DFT results

## Al3IrY4 (Pmm2, #25)
r2SCAN results
Y 4d contribution to N(EF) in states per eV per Y atom: 0.87
Ir 5d contribution to N(EF) in states per eV per Ir atom: 0.35
Al 3p contribution to N(EF) in states per eV per Al atom: 0.42

## Sn7Mn4Tm4 (I4/mmm, #139)
r2SCAN results
Tm 5d contribution to N(EF) in states per eV per Tm atom: 0.39
Mn 3d contribution to N(EF) in states per eV per Mn atom: 0.36
Sn 5s contribution to N(EF) in states per eV per Sn atom: 0.029
Sn 5p contribution to N(EF) in states per eV per Sn atom: 0.16